First-principles data

orthorhombic YScO3 (001) on top of cubic GaAs (110); r²SCAN+rVV10; work of separation W_sep 1.48 J m⁻²; shortest film–substrate distance 1.94 angstrom; interface dipole barrier -0.954 eV
F-43m YPtSb(100) on Fm-3m NaF(100); r²SCAN+rVV10; work of separation W_sep 0.369 J m⁻²; shortest film–substrate distance 2.35 angstrom; interface dipole barrier 1.93 eV
rhombohedral Cr2O3 (01-12) on top of rhombohedral Fe2O3 (01-12), fit 2; r²SCAN+rVV10; work of separation W_sep 3.19 J m⁻²; shortest film–substrate distance 1.93 angstrom; interface dipole barrier -0.214 eV
rhombohedral Sb2Te2Se (0001) on top of hexagonal MoS2 (0001); r²SCAN+rVV10; work of separation W_sep 0.282 J m⁻²; shortest film–substrate distance 3.58 angstrom; interface dipole barrier -0.126 eV
tetragonal Ni2B (101) on top of cubic CoSi2 (111); r²SCAN+rVV10; work of separation W_sep 3.94 J m⁻²; shortest film–substrate distance 2.02 angstrom; contact potential difference -0.27 eV
tetragonal In (001) on top of cubic YRh2 (100), fit 2; r²SCAN+rVV10; work of separation W_sep 2.99 J m⁻²; shortest film–substrate distance 2.60 angstrom; contact potential difference 0.383 eV
I-42d AgInSe2(110) on I-42d ZnSnAs2(110); r²SCAN+rVV10; ideal work of separation 1.22 J m⁻²; shortest cross-interface distance d_min 2.51 angstrom; interface dipole potential step 0.22 eV
monoclinic MoTe2 (001) on top of hexagonal LaBr3 (10-11); r²SCAN+rVV10 (remark: this method failed a lab check: work of separation); work of separation W_sep 0.179 J m⁻²